Computed values

With r2SCAN+U, we obtain for tetragonal AmBaMn₂O₅ [P4/mmm, No. 123] an energy above the hull (EAH) of 0.0 meV/atom, a total DOS at the Fermi energy of 0.14 per eV per atom, a band-structure Sommerfeld coefficient γ_band of 2.88 mJ/(mol K²), a crystal density of 7.83 g/cm³ and a ΔEf with SOC of -2.698 eV atom⁻¹. With r2SCAN+rVV10, we obtain for monoclinic NbSe₂Te [P2/m, No. 10] an energy above the hull (EAH) of 106 meV/atom, a cohesive energy of 4.32 eV atom⁻¹, a total DOS at the Fermi energy of 0.52 per eV per atom, a band-structure Sommerfeld coefficient γ_band of 4.92 mJ/(mol K²), a crystal density of 6.11 g/cm³ and a ΔEf with SOC of -0.653 eV atom⁻¹. Calculations on trigonal As₂C₂Hf₃Ta [P3m1, No. 156] with DFT (r2SCAN) yield an energy above the hull (EAH) of 31 meV/atom, a cohesive energy of 7.01 eV atom⁻¹, a total DOS at the Fermi energy of 0.39 per eV per atom, a band-structure Sommerfeld coefficient γ_band of 7.36 mJ/(mol K²), a crystal density of 12.05 g/cm³ and a ΔEf with SOC of -1.009 eV atom⁻¹. Calculations on trigonal Cr₂NiTe₆ [P3̄1m, No. 162] with r2SCAN+rVV10 yield an energy above the hull (EAH) of 39 meV/atom, a cohesive energy of 3.35 eV atom⁻¹, a total DOS at the Fermi energy of 0.41 per eV per atom, a band-structure Sommerfeld coefficient γ_band of 8.64 mJ/(mol K²), a crystal density of 6.73 g/cm³ and a ΔEf with SOC of -0.302 eV atom⁻¹. Calculations on tetragonal Ru₅ScV₄ [P4/mmm, No. 123] with DFT (r2SCAN) yield an energy above the hull (EAH) of 21 meV/atom, a cohesive energy of 5.80 eV atom⁻¹, a total DOS at the Fermi energy of 0.91 per eV per atom, a band-structure Sommerfeld coefficient γ_band of 21.4 mJ/(mol K²) and a crystal density of 8.97 g/cm³. Calculations on orthorhombic Ga₂Ni₂Sr [Fddd, No. 70] with DFT (r2SCAN) yield an energy above the hull (EAH) of 30 meV/atom, a cohesive energy of 3.77 eV atom⁻¹, a total DOS at the Fermi energy of 0.52 per eV per atom, a band-structure Sommerfeld coefficient γ_band of 6.15 mJ/(mol K²) and a crystal density of 6.13 g/cm³. Calculations on tetragonal FePt₂Zr [P4/mmm, No. 123] with DFT (r2SCAN) yield an energy above the hull (EAH) of 95 meV/atom, a cohesive energy of 6.20 eV atom⁻¹, a total DOS at the Fermi energy of 0.37 per eV per atom, a band-structure Sommerfeld coefficient γ_band of 3.52 mJ/(mol K²), a crystal density of 14.23 g/cm³ and a ΔEf with SOC of -0.757 eV atom⁻¹. With r2SCAN+rVV10, we obtain for monoclinic BiGa₂Sr [P2₁/m, No. 11] an energy above the hull (EAH) of 88 meV/atom, a cohesive energy of 3.13 eV atom⁻¹, a total DOS at the Fermi energy of 0.40 per eV per atom, a band-structure Sommerfeld coefficient γ_band of 3.80 mJ/(mol K²), a crystal density of 6.84 g/cm³ and a ΔEf with SOC of -0.497 eV atom⁻¹. With DFT (r2SCAN), we obtain for LaMgPt4Al2 [R-3m] an energy above the hull (EAH) of 34 meV/atom, a cohesive energy of 5.54 eV atom⁻¹, a total DOS at the Fermi energy of 0.38 per eV per atom, a band-structure Sommerfeld coefficient γ_band of 7.12 mJ/(mol K²), a crystal density of 11.59 g/cm³ and a ΔEf with SOC of -1.061 eV atom⁻¹. Calculations on monoclinic Ba₆PZn₂ [P2₁/c, No. 14] with DFT (r2SCAN) yield an energy above the hull (EAH) of 59 meV/atom, a cohesive energy of 2.45 eV atom⁻¹, a total DOS at the Fermi energy of 0.69 per eV per atom, a band-structure Sommerfeld coefficient γ_band of 14.67 mJ/(mol K²) and a crystal density of 3.85 g/cm³. Calculations on rhombohedral Cu₂Ni₁₅Y₂ [R3̄m, No. 166] with DFT (r2SCAN) yield an energy above the hull (EAH) of 17 meV/atom, a cohesive energy of 4.68 eV atom⁻¹, a total DOS at the Fermi energy of 1.05 per eV per atom, a band-structure Sommerfeld coefficient γ_band of 47.3 mJ/(mol K²) and a crystal density of 8.40 g/cm³. With DFT (r2SCAN), we obtain for rhombohedral B₂Ca₃Pt₇ [R3̄m, No. 166] an energy above the hull (EAH) of 0.0 meV/atom, a cohesive energy of 5.78 eV atom⁻¹, a total DOS at the Fermi energy of 0.19 per eV per atom, a band-structure Sommerfeld coefficient γ_band of 5.4 mJ/(mol K²), a crystal density of 12.65 g/cm³ and a ΔEf with SOC of -0.889 eV atom⁻¹. Calculations on tetragonal BaIr₄Si₄ [I4/m, No. 87] with DFT (r2SCAN) yield an energy above the hull (EAH) of 30 meV/atom, a cohesive energy of 6.29 eV atom⁻¹, a total DOS at the Fermi energy of 0.37 per eV per atom, a band-structure Sommerfeld coefficient γ_band of 7.74 mJ/(mol K²), a crystal density of 10.66 g/cm³ and a ΔEf with SOC of -0.808 eV atom⁻¹. With DFT (r2SCAN), we obtain for rhombohedral Pt₁₉Sr₅ [R3̄m, No. 166] an energy above the hull (EAH) of 2 meV/atom, a cohesive energy of 5.56 eV atom⁻¹, a total DOS at the Fermi energy of 0.56 per eV per atom, a band-structure Sommerfeld coefficient γ_band of 31.9 mJ/(mol K²), a crystal density of 15.1 g/cm³ and a ΔEf with SOC of -0.662 eV atom⁻¹. With DFT (r2SCAN), we obtain for tetragonal Fe₄Si₆Sr [I4̄2m, No. 121] an energy above the hull (EAH) of 224 meV/atom, a cohesive energy of 4.51 eV atom⁻¹, a total DOS at the Fermi energy of 0.07 per eV per atom, a band-structure Sommerfeld coefficient γ_band of 1.9 mJ/(mol K²) and a crystal density of 5.00 g/cm³. With DFT (r2SCAN), we obtain for Ba3Zn5 [C2/m] an energy above the hull (EAH) of 82 meV/atom, a cohesive energy of 1.82 eV atom⁻¹, a total DOS at the Fermi energy of 0.57 per eV per atom, a band-structure Sommerfeld coefficient γ_band of 10.72 mJ/(mol K²) and a crystal density of 5.38 g/cm³.